compound, space group, case, method, result
BrI2La, Cmcm, -, r2SCAN+rVV10 shifted to the HSE06 gap, onset of direct absorption at 1 per μm 3.70 eV; calculated onset above band gap 0.51 eV; onset of direct absorption at 10 per μm 3.84 eV; direct absorption at 589 nm 0.00 per μm; efficiency of an ideal solar cell 0.5 μm thick by direct absorption 0.6 %
Ba6Cd2In3Na, Immm, +1% biaxial strain in the (010) plane, DFT-HSE06, volume 40.4 Å³ per atom